Calculations on ordered CdS₀.₂₅Se₀.₇₅ (R3m) (+1% biaxial strain in the (0001) plane) with DFT-PBEsol yield a lowest optical phonon at the zone centre (negative if imaginary) of 28.10 cm⁻¹.
Calculations on Co₂FeHf₂ (Immm) with DFT-r2SCAN yield an electrons per atom (filled shells, Hf 5d) of 3.1, a band centre from the Fermi level (filled shells, Hf 5d) of -2.47 eV, an electrons per atom (filled shells, Fe 3d) of 6.7, a band centre from the Fermi level (filled shells, Fe 3d) of -2.95 eV, an electrons per atom (filled shells, Co 3d) of 7.9 and a band centre from the Fermi level (filled shells, Co 3d) of -2.28 eV.